Simulation summary

Calculations on tetragonal InZn2IrBa (space group P4/mmm, no. 123) with r²SCAN yield a distance to the convex hull of 38 meV atom⁻¹, a crystal binding energy relative to isolated atoms of 3.31 eV/atom, a total density of states (TDOS) at EF of 0.44 per eV per atom, an unrenormalized Sommerfeld coefficient γ0 of 5.20 mJ/(mol K²), a ρ_calc of 7.69 g/cc and a formation enthalpy with spin-orbit coupling of -0.408 eV/atom.
Calculations on orthorhombic VYO3 (space group Pnma, no. 62) with r2SCAN+U yield a heat capacity at 50 K and constant volume of 10.0 J/(mol K), a heat capacity at 100 K and constant volume of 33.5 J/(mol K), a heat capacity at 200 K and constant volume of 74.5 J/(mol K), a heat capacity at 298 K and constant volume of 95.5 J/(mol K), a heat capacity at 600 K and constant volume of 116.0 J/(mol K) and a heat capacity at 1000 K and constant volume of 121.5 J/(mol K).
With r²SCAN, we obtain for orthorhombic RuPd2Te2 (space group Ibam, no. 72) a distance to the convex hull of 84 meV atom⁻¹, a crystal binding energy relative to isolated atoms of 4.07 eV/atom, a total density of states (TDOS) at EF of 0.47 per eV per atom, an unrenormalized Sommerfeld coefficient γ0 of 5.50 mJ/(mol K²), a ρ_calc of 9.69 g/cc and a formation enthalpy with spin-orbit coupling of -0.248 eV/atom.
With r²SCAN, we obtain for hexagonal Ti6Ge2As (space group P-62m, no. 189) a distance to the convex hull of 0.0 meV atom⁻¹, a crystal binding energy relative to isolated atoms of 5.08 eV/atom, a total density of states (TDOS) at EF of 0.36 per eV per atom, an unrenormalized Sommerfeld coefficient γ0 of 7.56 mJ/(mol K²) and a ρ_calc of 5.80 g/cc.
With r²SCAN, we obtain for Heusler MnRh2Ge (space group Fm-3m, no. 225) a lattice vibrational entropy at 50 K of 8.4 J/(mol K), a lattice vibrational entropy at 100 K of 37.2 J/(mol K), a lattice vibrational entropy at 200 K of 89.6 J/(mol K), a lattice vibrational entropy at 298 K of 125.6 J/(mol K), a lattice vibrational entropy at 600 K of 193.2 J/(mol K) and a lattice vibrational entropy at 1000 K of 243.6 J/(mol K).
With r²SCAN, we obtain for the Pd2In phase a relative formation volume of -11.7 %, a formation energy relative to the pure elements of -166.8 kJ/mol, a reaction energy for formation from competing phases of -3.9 kJ/mol, an E of 104 GPa, a K of 146 GPa and a shear modulus of 38 GPa.
Calculations on trigonal BaNiP2O8 (space group P-3, no. 147) with r2SCAN+U yield a lattice vibrational entropy at 50 K of 13 J/(mol K), a lattice vibrational entropy at 100 K of 49 J/(mol K), a lattice vibrational entropy at 200 K of 127 J/(mol K), a lattice vibrational entropy at 298 K of 197 J/(mol K), a lattice vibrational entropy at 600 K of 359 J/(mol K) and a lattice vibrational entropy at 1000 K of 498 J/(mol K).
Calculations on orthorhombic Cu4La3Ge4 (space group Immm, no. 71) with r²SCAN yield a distance to the convex hull of 49 meV atom⁻¹, a crystal binding energy relative to isolated atoms of 4.53 eV/atom, a total density of states (TDOS) at EF of 0.27 per eV per atom, an unrenormalized Sommerfeld coefficient γ0 of 7.0 mJ/(mol K²) and a ρ_calc of 7.32 g/cc.
Calculations on tetragonal Pd5TaAs (space group P4/mmm, no. 123) with r²SCAN yield a distance to the convex hull of 46 meV atom⁻¹, a crystal binding energy relative to isolated atoms of 4.87 eV/atom, a total density of states (TDOS) at EF of 0.57 per eV per atom, an unrenormalized Sommerfeld coefficient γ0 of 9.45 mJ/(mol K²), a ρ_calc of 11.7 g/cc and a formation enthalpy with spin-orbit coupling of -0.390 eV/atom.
With r2SCAN+rVV10, we obtain for Ca5Sb2 (space group C2/c) a distance to the convex hull of 85 meV atom⁻¹, a crystal binding energy relative to isolated atoms of 3.21 eV/atom, a total density of states (TDOS) at EF of 0.43 per eV per atom, an unrenormalized Sommerfeld coefficient γ0 of 7.07 mJ/(mol K²), a ρ_calc of 3.13 g/cc and a formation enthalpy with spin-orbit coupling of -0.828 eV/atom.
With PBEsol+DMFT, we obtain for trigonal Al3Ni5 (space group P3m1, no. 156) a Sommerfeld constant of 45.976 mJ/(mol K²).
With r²SCAN, we obtain for orthorhombic Rb2PO3F (space group Pnma, no. 62) a heat capacity at 50 K and constant volume of 59.5 J/(mol K), a heat capacity at 100 K and constant volume of 89.6 J/(mol K), a heat capacity at 200 K and constant volume of 116.2 J/(mol K), a heat capacity at 298 K and constant volume of 133.0 J/(mol K), a heat capacity at 600 K and constant volume of 157.5 J/(mol K) and a heat capacity at 1000 K and constant volume of 167.3 J/(mol K).
Calculations on monoclinic Sb2AsSe (space group Cm, no. 8) with r2SCAN+rVV10 yield a distance to the convex hull of 118 meV atom⁻¹, a crystal binding energy relative to isolated atoms of 2.85 eV/atom, a total density of states (TDOS) at EF of 0.31 per eV per atom, an unrenormalized Sommerfeld coefficient γ0 of 2.96 mJ/(mol K²), a ρ_calc of 6.33 g/cc and a formation enthalpy with spin-orbit coupling of -0.007 eV/atom.
With r2SCAN+rVV10, we obtain for bulk Janus 3R-MoSeS a heat capacity at 50 K and constant volume of 10.5 J/(mol K), a heat capacity at 100 K and constant volume of 31.5 J/(mol K), a heat capacity at 200 K and constant volume of 56.7 J/(mol K), a heat capacity at 298 K and constant volume of 65.4 J/(mol K), a heat capacity at 600 K and constant volume of 72.3 J/(mol K) and a heat capacity at 1000 K and constant volume of 73.8 J/(mol K).
With r²SCAN, we obtain for LaSn (space group Cmmm) a distance to the convex hull of 91 meV atom⁻¹, a crystal binding energy relative to isolated atoms of 4.42 eV/atom, a total density of states (TDOS) at EF of 0.53 per eV per atom, an unrenormalized Sommerfeld coefficient γ0 of 2.48 mJ/(mol K²), a ρ_calc of 7.13 g/cc and a formation enthalpy with spin-orbit coupling of -0.831 eV/atom.
With PBEsol+DMFT, we obtain for monoclinic Rh4AgPt3 (space group P2/m, no. 10) a Sommerfeld constant of 31.520 mJ/(mol K²).